formula & space group & functional & result \\
\hline
Na4Dy3PuS8 & #166 & r2SCAN meta-GGA & abs(m_s) on Pu (SOC, no 4f moments) 4.54 μ_B; total spin moment without the 4f contribution (with SOC) 4.85 μB per formula unit \\
Ho6RhBi2 & #189 & r2SCAN+rVV10 & abs(m_s) on Rh (SOC, no 4f moments) 0.15 μ_B; total spin moment without the 4f contribution (with SOC) 2.98 μB per formula unit \\
DyNi4Au & #216 & r2SCAN meta-GGA & abs(m_s) on Ni (SOC, no 4f moments) 0.38 μ_B; total spin moment without the 4f contribution (with SOC) 1.26 μB per formula unit \\
KTmMnTe3 & Cmcm & r2SCAN+rVV10 & abs(m_s) on Mn (SOC, no 4f moments) 4.22 μ_B \\